DFT results

r2SCAN run on CrV2Te4 (space group C2/m) finished: energy above the ground-state hull = 18 meV per atom, E_coh = 3.67 eV atom⁻¹, DOS at the Fermi level = 0.38 per eV per atom, Sommerfeld constant without mass enhancement = 6.30 mJ/(mol K²), D_calc = 6.40 g/cm3, heat of formation with spin-orbit effects included = -0.533 eV atom⁻¹